DFT results

According to r2SCAN+rVV10, ICl (space group P21/c) has an energy above the hull (EAH) of 0.0 meV atom⁻¹, a cohesive energy (E_coh) of 1.63 eV/atom, a density of 4.04 g/cm³ and a heat of formation with spin-orbit effects included of -0.257 eV/atom. In the lab, it shows a density of 3.85 g/cm³ (α, 273 K) and a formation enthalpy of -8.4 kcal/mol (298 K).

At the r2SCAN level, HoRh2Ge2 (space group I4/mmm) shows a maximum ρλ over the transport axes of 20.7 ×10⁻¹⁶ Ω m².

According to PET-OMAD-S (machine-learned potential), Mg4RhAg (space group P4/mmm) (at 4.5 GPa) has a lowest Γ-point phonon frequency excluding acoustic modes (imaginary reported as negative) of 77.12 cm-1.

According to derived from a search for surface states (r2SCAN+rVV10), AgCu3Ga4Te8 (space group P1) (remark: may differ on a face or cut of like energy) has a bulk bandgap retention at the surface with a semilocal functional of 100 %.

At the r2SCAN level, HfAl4C4 (space group P-3m1) (T = 300 K) shows a v_median of heat carriers along the axis of largest κ of 2.7 km s⁻¹ and a median phonon lifetime (heat-carrying modes, κ_max direction) of 9.5 ps.

According to PBEsol+D3(BJ), CsKMgCdSb2 (space group Pmm2) has a computed band-gap energy of 0.3 eV.

At the r2SCAN+rVV10 with HSE06 band edges level, GdVO4(100) grown on RbNdO2(0001) (remark: 4f levels left out) shows a valence band offset E_v(GdVO4) − E_v(RbNdO2) of -3.32 eV and a conduction band offset E_c(GdVO4) − E_c(RbNdO2) of -3.65 eV.

According to HSE06, a randomly substituted solid solution of Si0.109Ge0.891 (space group Fd-3m) has a computed electronic band gap E_g with SOC included of 0.82 eV, a computed minimum direct band gap of 1.13 eV and a computed band-gap bowing of 0.14 eV.

According to r2SCAN, SrIrPtAl5 (space group Imm2) has an interband imaginary permittivity ε″ at 3 eV of 10 and an interband imaginary permittivity ε″ at 5 eV of 7.0.

According to PBEsol, NbZrW2C4 (space group P2/m) (keeping the HfZrW2C4 lattice) has a density of electronic states g(E) within roughly 0.2 eV on either side of the Fermi level of 0.360 states/eV per atom, a Hill shear modulus of 202.0 GPa, a VRH Young's modulus of 495.7 GPa, a Poisson's ratio (Hill) of 0.227, an isotropic aggregate V_P of 7.161 km s⁻¹ and an aggregate shear-wave velocity V_S of 4.257 km s⁻¹.

At the r2SCAN+rVV10 level, K2Ba5Mg4Mn8As12 (space group P-3m1) shows a mean atomic volume of 26 Å^3/atom.

According to r2SCAN+U, TlHgPuBr6 (space group P-31c) has an average Tl Bader charge of 0.74 e, an average Hg Bader charge of 0.80 e, an average Pu Bader charge of 1.96 e and an average Br Bader charge of -0.58 e.

According to r2SCAN, catamarcaite Cu6GeWS8 (T = 600 K) has a frequency at 50% cumulative lattice thermal conductivity of 32 cm-1 and a frequency at 90% cumulative lattice thermal conductivity of 52 cm-1.

According to r2SCAN+rVV10, C16H14Br2N2O2 (space group P21/c) has a hole eff. mass (27° from ab-plane normal) of 3.1 mₑ, a hole effective mass along [010] of 6.7 mₑ and a hole mass along an axis tilted 2° from [10−1] of 14 mₑ.

According to r2SCAN+rVV10, C36H28CuN2O2 (space group P-1) has a formation enthalpy of 0.0 eV/atom.

At the PBEsol level, TiNbN (space group P4/mmm) shows a mean atomic volume of 12 Å^3/atom.